chalcopyrite-type ZnSiP$_2$
functional: DFT-r2SCAN
thermal pressure coefficient along the a axis at 300 K: 1.6 MPa/K
thermal pressure slope ∂P$_{th}$/∂T along b at 300 K: 1.6 MPa/K
c-axis thermal pressure coefficient at 300 K: 1.3 MPa/K

Fe$_3$Co$_3$Si$_2$ (R3m)
functional: DFT-r2SCAN
thermal pressure coefficient along the a axis at 300 K: 5.9 MPa/K
thermal pressure slope ∂P$_{th}$/∂T along b at 300 K: 5.9 MPa/K
c-axis thermal pressure coefficient at 300 K: 5.8 MPa/K

YAlO$_3$ perovskite
functional: DFT-r2SCAN
thermal pressure coefficient along the a axis at 300 K: 3.2 MPa/K
thermal pressure slope ∂P$_{th}$/∂T along b at 300 K: 4.7 MPa/K
c-axis thermal pressure coefficient at 300 K: 5.0 MPa/K

Ba3V2O8 (R-3m)
functional: DFT-r2SCAN
thermal pressure coefficient along the a axis at 300 K: 3.7 MPa/K
thermal pressure slope ∂P$_{th}$/∂T along b at 300 K: 3.7 MPa/K
c-axis thermal pressure coefficient at 300 K: 2.7 MPa/K

2H-WSe2 (P63/mmc)
functional: r2SCAN+rVV10
thermal pressure coefficient along the a axis at 300 K: 1.7 MPa/K
thermal pressure slope ∂P$_{th}$/∂T along b at 300 K: 1.7 MPa/K
c-axis thermal pressure coefficient at 300 K: 0.60 MPa/K

chalcopyrite CuGaS$_2$
functional: DFT-r2SCAN
thermal pressure coefficient along the a axis at 300 K: 2.4 MPa/K
thermal pressure slope ∂P$_{th}$/∂T along b at 300 K: 2.4 MPa/K
c-axis thermal pressure coefficient at 300 K: 2.3 MPa/K

TaFeSi (Pnma)
functional: DFT-r2SCAN
thermal pressure coefficient along the a axis at 300 K: 4.3 MPa/K
thermal pressure slope ∂P$_{th}$/∂T along b at 300 K: 4.8 MPa/K
c-axis thermal pressure coefficient at 300 K: 3.2 MPa/K